We ran DFT (r2SCAN) on ordered Y3PSe0.5S1.5 [C2/m] and found that its permittivity at 633 nm (ε1) is -2.1 and its permittivity at 633 nm (ε2) is 1.4.
When Hf5NbZn4 [P4/mmm] is calculated with DFT (r2SCAN), the permittivity at 633 nm (ε1) is 4.6 and the permittivity at 633 nm (ε2) is 25.